Computed values

compound & symmetry & functional & absorption of a small sphere in water (400 to 700 nm) [μm²/μm³] & absorption of a small sphere in water (700 to 1350 nm) [μm²/μm³] \\
\hline
Ni5PtSn2 & I4/mmm & r²SCAN & 18 & 2.8 \\